Q: What does r²SCAN give for FeAsP [No. 31]?
A: The mean Fe on-site force constant is 294 N/m, the mean As on-site force constant is 219 N/m and the mean P on-site force constant is 228 N/m.

Task: estimate the r²SCAN result for Fe3NiSi [No. 198].
Answer: net magnetic moment μ 1.73 μB per atom

Q: What does r2SCAN+U give for ScHfV2O6 [P1]?
A: The formation energy relative to the convex hull is 36 meV atom⁻¹, the crystal density is 6.20 g/cm3 and the formation energy with SOC is -3.178 eV atom⁻¹.

Task: estimate the r2SCAN+rVV10 result for Ta2IrSe6 [C2/m].
Answer: bare plasma frequency ω_pl 2.12 eV, rms Fermi velocity ⟨v_F²⟩^(1/2) 4.72 ×10⁵ m/s, bulk resistivity × electron mean free path 53.4 ×10⁻¹⁶ Ω m², lowest plasma frequency ω_p 0.47 eV, ħω_p (max) 3.58 eV and ρλ product along the best axis 18.9 ×10⁻¹⁶ Ω m²

Q: What does HSE give for Hf6Zr3GeO20 [No. 111]?
A: The calculated energy band gap is 5.91 eV.

Q: What does r²SCAN give for Ca3Mg [No. 123] (remark: metallic, and in good metals electrons carry most of the heat)?
A: The Pugh's ratio B/G is 1.89, the longitudinal sound velocity is 4.75 km s⁻¹, the v_t is 2.64 km s⁻¹, the mean acoustic wave velocity is 2.94 km s⁻¹, the T_Debye is 262 K and the minimum lattice thermal conductivity κ_min is 0.50 W m⁻¹ K⁻¹.

Q: What does r2SCAN+rVV10 give for a WSe2(0001) (P63/mmc)/AgInO2(11-20) (R-3m) junction?
A: The work of separation W_sep is 0.49 J m-2, the closest atomic contact across the interface is 2.91 Å and the interface dipole barrier is -0.33 eV.

Q: What does r²SCAN give for Sc2Cu6Al [No. 164]?
A: The V_zz(Sc) is 0.30 ×10²¹ V/m², the asymmetry parameter η of the Sc EFG tensor is 0.01, the modulus of the scandium nuclear quadrupole coupling e²Qq/h is 1.62 MHz, the highest Sc NQR frequency is 0.346 MHz, the V_zz(Cu) is 1.64 ×10²¹ V/m² and the asymmetry parameter η of the Cu EFG tensor is 0.78.

Q: What does r2SCAN+rVV10 give for GeAs [R3m]?
A: The ⟨ω_ph⟩ is 179 cm-1, the Debye temperature Θ_D based on the mean phonon frequency ⟨ω⟩ is 343 K, the width of the widest forbidden frequency range between phonon bands is 66 cm-1, the zero-point vibrational energy is 33.3 meV atom⁻¹ and the specific heat capacity at constant volume c_V (T = 298 K) is 0.314 J/(g K).

Task: estimate the HSE result for CuAsTe2 [No. 62].
Answer: calculated minimum direct band gap 0.84 eV, calculated E_g (with SOC) 0.55 eV and calculated minimum direct band gap with spin-orbit coupling 0.70 eV

Q: What does HSE give for the point defect Li_i in post-aragonite barium carbonate (remark: further charges may be stable)?
A: The (1+/0) charge transition level above the VBM is 4.93 eV and the (1+/0) charge transition level below the CBM is 1.54 eV.

Q: What does r²SCAN give for HfZnAl [No. 187] (remark: metallic, and in good metals electrons carry most of the heat)?
A: The Pugh's ratio B/G is 1.36, the longitudinal sound velocity is 5.25 km s⁻¹, the v_t is 3.20 km s⁻¹, the mean acoustic wave velocity is 3.54 km s⁻¹, the T_Debye is 411 K and the minimum lattice thermal conductivity κ_min is 0.99 W m⁻¹ K⁻¹.

Task: estimate the HSE06+D3 result for orthorhombic perovskite samarium scandium oxide.
Answer: high-frequency relative permittivity 4.20

Q: What does r2SCAN with spin–orbit coupling give for holes in AgBiSnS3 [P21/m] (remark: The undoped crystal's own electrons and holes change the coefficient by 10 μV/K or more up to 10¹⁸ per cm³ at 900 K, and the second set's often at heavier doping and lower temperature too. Those values hang on the gap, and on giving electrons and holes the same relaxation time. r2SCAN usually makes a gap too narrow. HSE06 gives these bands a gap of 1.23 eV)?
A: The Seebeck coefficient at 900 K and a carrier concentration of 1e+18 cm⁻³ is 306 μV/K, the Seebeck coefficient at 900 K and a carrier concentration of 1e+19 cm⁻³ is 476 μV/K, the Seebeck coefficient at 900 K and a carrier concentration of 1e+20 cm⁻³ is 291 μV/K and the Seebeck coefficient at 900 K and a carrier concentration of 1e+21 cm⁻³ is 124 μV/K.

Task: estimate the r2SCAN+rVV10 result for CsCuS3 [No. 15].
Answer: calculated energy band gap 1.10 eV

Task: estimate the PBEsol+DMFT result for the (001) surface of Ir5Rh4 [I4/mmm] (3.8 Å film).
Answer: long-time d-shell moment in the paramagnet (maximum over sites) 0.201 μ_B, highest instantaneous on-site magnetic moment of the d electrons 1.314 μ_B and mass enhancement m*/m 1.136